Computed values

Sr<sub>2</sub>AgCuS<sub>2</sub>F<sub>2</sub> (space group P-4m2, #115) / r²SCAN / E<sub>hull</sub> 34 meV/atom / E<sub>coh</sub> 4.51 eV per atom / D<sub>calc</sub> 5.21 g/cm³
Ba<sub>2</sub>SrIn<sub>2</sub>As<sub>4</sub> (space group C2/m, #12) / r2SCAN+rVV10 / E<sub>hull</sub> 14 meV/atom / E<sub>coh</sub> 3.72 eV per atom / D<sub>calc</sub> 5.51 g/cm³
Ba<sub>2</sub>H<sub>3</sub>At (space group P-3m1, #164) / r²SCAN / E<sub>hull</sub> 0.0 meV/atom / D<sub>calc</sub> 5.50 g/cm³ / formation energy with SOC -0.948 eV per atom
RbBaTaS4 (space group Pnma) / r2SCAN+rVV10 / E<sub>hull</sub> 0.0 meV/atom / E<sub>coh</sub> 5.12 eV per atom / D<sub>calc</sub> 4.33 g/cm³ / formation energy with SOC -1.733 eV per atom